Simulation summary

crystal & symmetry & system & theory & cleaving energy [J/m^2] \\
\hline
NiClI & R3m & sheet, 3L & MACE-MPA-0+D3(BJ) (machine-learned potential) & 0.31 \\